compound	symmetry	theory	spectral extent of optical hyperbolicity [eV]	average imaginary part of the interband relative permittivity (800–2500 nm)
NdPtAl	Pnma	r2SCAN	0.00	45
CaMg2Sn3	Cmmm	r2SCAN	0.00	33
AgI2Br4	P1	r2SCAN+rVV10	0.81	7.8
Sr2PdAu4Ga3	P-4m2	r2SCAN	0.00	34
Pd3PtB	Imma	r2SCAN	0.00	42
Ba6Ag2Zn	Fmmm	r2SCAN+rVV10	0.00	23
Au4Zn2In	R-3m	r2SCAN	0.00	51
YPd3Ge2	P6_3/mmc	r2SCAN	0.00	37
SrRhCd2	Cmcm	r2SCAN	0.00	35
MgAu3Sn	Pmmn	r2SCAN	0.00	64
Sc3Ni7B2	R-3m	r2SCAN	0.00	42
CuPt2RhO6	Cmmm	r2SCAN+U	0.72	3.5